{"formula": "La3NiAl2O9", "sg": "#164", "xc": "r²SCAN+U", "average partial charge on lanthanum by Bader partitioning [e]": 2.16, "average partial charge on nickel by Bader partitioning [e]": 1.45, "average partial charge on aluminum by Bader partitioning [e]": 2.59, "average partial charge on oxygen by Bader partitioning [e]": -1.46}